- Ni₅CoCu₄Bi₂ (Cm, monoclinic): r2SCAN (remark: doubtful: it relaxed to a cell whose proportions differ from the given one's by over 8%) cell volume V (Z = 2) 319.8 Å³
- Cu₄GeSiO₈ (P3m1, trigonal): SevenNet-l3i5 (machine-learned potential) cell volume (14 atoms) 153.8 Å³
- Ga₄C₂SSe (I-4, tetragonal): PET-OMAD-S (machine-learned potential) cell volume (16 atoms) 259.5 Å³
- TaP (I41md): PBEsol unit cell volume (Z = 4) 123.7 Å³
- SrLaNi₂N₂ (P-4m2, tetragonal): PBEsol unit cell volume 96.75 Å³, number of formula units Z 1
- hexagonal delafossite ScCuO₂: PBE volume of the conventional unit cell (Z = 2) 104.3 Å³, volume per atom 13.04 Å³
- magnesium silicon nitride (P3m1, trigonal): PBE+D3 unit-cell volume (Z = 1) 44.13 Å³
- LaCuS₂ (P3m1, trigonal): optB88-vdW cell volume 92.58 Å³, number of formula units Z 1
- In4Se3S (Cm): PET-MAD-S 1.6+D3(BJ) (machine-learned potential) volume of the conventional unit cell (16 atoms) 456.2 Å³
- FeNiAl2 (P4/mmm): r2SCAN unit cell volume 47.04 Å³, number of atoms in the cell 4
- V2NbB2C (P-3m1): MACE-MPA-0 (machine-learned potential) volume of the unit cell 62.46 Å³, number of formula units Z 1
- scheelite-type YAsO4 (I41/a): r2SCANh volume of the conventional unit cell 278.6 Å³, number of atoms in the cell 24
- LiVF₅ (C2/c, monoclinic): r2SCAN+U unit cell volume (Z = 4) 342.7 Å³, volume per atom 12.24 Å³
- YCoAl₁₁ (C2/m, monoclinic): r2SCAN unit-cell volume 423.5 Å³, number of formula units Z 2
- Ir₃V₂O₁₀ (P4₂/mnm, tetragonal): r2SCAN cell volume (Z = 2) 308.4 Å³
- NbSiO₄ (P2, monoclinic): MACE-MPA-0 (machine-learned potential) (remark: doubtful: it relaxed to a cell whose proportions differ from the given one's by over 8%) conventional cell volume (18 atoms) 328.5 Å³
- GaSn₂Bi (I-42d, tetragonal): LDA unit cell volume (16 atoms) 517.6 Å³
- ε-Ag3Sn (Pmmn): PET-OMAD-S (machine-learned potential) cell volume V (8 atoms) 144.8 Å³
- TaNbW₂O₈ (Cmmm, orthorhombic): PET-OMAD-S (machine-learned potential) unit cell volume 273.0 Å³, number of formula units Z 2
- ZrSe2 (Cmc21): SCAN+rVV10 unit cell volume 313.9 Å³, number of formula units Z 4
- Mo₂FeGaN (P4/mmm, tetragonal): r2SCAN unit-cell volume 63.45 Å³, number of atoms in the cell 5
- BaLaF₅ (P4/mmm, tetragonal): SevenNet-l3i5 (machine-learned potential) volume of the unit cell (7 atoms) 113.2 Å³
- HgAl₂Te₄ (I-4, tetragonal): r2SCAN+rVV10 cell volume 449.8 Å³, number of formula units Z 2
- cubic perovskite lead hafnate: PBEsol cell volume 70.21 Å³, number of formula units Z 1